Q: What does r²SCAN+rVV10 give for InNaI2 (R-3m)?
A: The density is 4.40 g/cm³, the energy relative to competing phases is 44 meV per atom and the atomisation energy per atom is 2.62 eV atom⁻¹.

Task: estimate the DFT (r2SCAN) result for Sc3AsSe3 (Pm-3m).
Answer: density 4.68 g/cm³, energy relative to competing phases 109 meV per atom and atomisation energy per atom 4.97 eV atom⁻¹

Task: estimate the DFT (r2SCAN) result for Cu4La3BaO12 (Im-3).
Answer: density 7.19 g/cm³, energy relative to competing phases 20 meV per atom, atomisation energy per atom 5.26 eV atom⁻¹ and density of states at the Fermi energy 0.21 per eV per atom

Task: estimate the r²SCAN+rVV10 result for elpasolite cesium sodium indium chloride.
Answer: density 3.57 g/cm³, energy relative to competing phases -21 meV per atom and atomisation energy per atom 3.37 eV atom⁻¹